| crystal | space group | method | phonon thermal conductivity at room temperature (Slack model) [W m-1 K-1] |
|---|---|---|---|
| cubic ordered Cd0.25Zn0.75S | P-43m, #215 | Slack's formula on r2SCAN's elastic constants | 3.02 |
| La2ZrO5 | Pnma | Slack's formula on r2SCAN+rVV10's elastic constants | 2.8 |